Simulation summary

According to r²SCAN, Cs4KLiGa2F12 (space group R-3m) (300 K) has a κL along a in a single 100 nm grain of 0.74 W/m·K, a phonon thermal conductivity in the b direction inside one 100 nm grain of 0.74 W/m·K and a c-axis κph within one 100 nm crystallite of 0.69 W/m·K. According to r²SCAN, a Cd substitutional on Ga (CdGa) in K2LiGaAs2 (space group Cmce) (1 out of 4) has a calculated largest energy gap near the Fermi level of 1.259 eV and a calculated occupied-unoccupied gap of 0.000 eV. At the r²SCAN level, RhNb4S8 (space group P63/mmc) shows a ρλ along the worst axis of 57.5 ×10⁻¹⁶ Ω m². According to r²SCAN, Na3Pa2TaN6 (space group C2/m) has an electric field gradient Vzz at Pa of 68.0 ×10²¹ V/m², a Pa quadrupolar asymmetry parameter ηQ of 0.02, an electric field gradient Vzz at Ta of 14.2 ×10²¹ V/m², a Ta quadrupolar asymmetry parameter ηQ of 0.01, an absolute value of the nuclear quadrupole coupling constant of tantalum of 1087 MHz and a max. NQR freq. (Ta) of 233 MHz. At the r2SCAN+rVV10 level, C5H16Cl2MgO9P2 (space group P-1) shows an elastic modulus c24 of 3.3 GPa, an elastic modulus c25 of 4.3 GPa, an elastic modulus c26 of 2.1 GPa, an elastic modulus c34 of -4.2 GPa, an elastic modulus c35 of -0.1 GPa and an elastic modulus c36 of 2.2 GPa. According to r2SCAN with HSE06 band edges, a Sn substitutional on Bi (SnBi) in monoclinic perovskite BiScO3 (at the allowed chemical potentials that minimize its formation energy) has a defect formation energy with EF halfway between the VBM and CBM of 1.30 eV. At the PET-MAD-S 1.6 (machine-learned potential) level, Bi2InS4I (space group C2/m) shows a bulk modulus K of 28 GPa. According to r²SCAN, RbScSn2F8 (space group P-1) has a formation energy relative to the convex hull of 47 meV/atom, an atomization energy per atom of 4.64 eV per atom, a calculated density of 4.11 g/cm³ and a spin-orbit-corrected formation energy per atom of -3.109 eV per atom. At the HSE level, the Ga–La complex (GaHf–LaHf) in HfZrO4 (space group Pc) (chemically ordered alloy) (remark: the host may rearrange around Ga_Hf–La_Hf(0)) shows an Eb for Ga_Hf⁰ + La_Hf⁰ ⇌ (Ga_Hf–La_Hf)⁰ (isolated defects minus complex) of 1.67 eV. According to r2SCAN+U and HSE06, NiRhNbO6 (space group P42nm) has a max. longitudinal piezo coefficient e of 1.01 C/m2, a longitudinal piezoelectric d constant maximised over direction of 10.1 pC/N, a max. piezo charge constant d (shear mode) of 13.6 pC/N, a hydrostatic piezoelectric strain coefficient (magnitude) of 6.1 pC/N, a maximum g33 over all directions of 19.4 mV m/N and a maximum k_t² of 0.6 %. At the PBEsol+DMFT at 600 K with a fixed double counting, paramagnetic level, Mn3C2N (space group P-6m2) (double counting: fixed, bands: pbesol, kelvin: 600) shows an Eg (DMFT, paramagnetic) of 0.0 eV, a m*/m_band (DMFT) of 1.52, a γ per formula unit (DMFT) of 11.4 mJ/(mol K²), a largest persistent on-site moment along one axis in the paramagnetic DMFT solution of 0.45 Bohr magnetons and a largest equal-time local moment along one axis in DMFT of 2.05 Bohr magnetons. At the r2SCAN+rVV10 level, CeAm2P3 (space group Immm) shows a calculated energy gap of 0.00 eV.